Formula & Space group & Functional & Result \\
\hline
CeSrN$_{2}$ & R$\bar{3}$m, No. 166 & r2SCAN & m$_{e}$* (∥ ab) 12 m₀; electron m* (∥ c) 4.7 m₀ \\
Sr3(BO3)2 & Pnnm & r2SCAN & electron m* (∥ c) 0.50 m₀; electron effective mass along the b axis 0.55 m₀; electron mass parallel to the a-axis 0.60 m₀ \\
Pt$_{3}$Rb$_{2}$Te$_{4}$ & Fmmm, No. 69 & r2SCAN+rVV10 & electron mass parallel to the a-axis 0.33 m₀; electron m* (∥ c) 0.51 m₀; electron effective mass along the b axis 1.1 m₀ \\
CoRaO$_{2}$Br & Cmcm, No. 63 & r2SCAN+U & electron m* (∥ c) 0.82 m₀; electron mass parallel to the a-axis 4.3 m₀ \\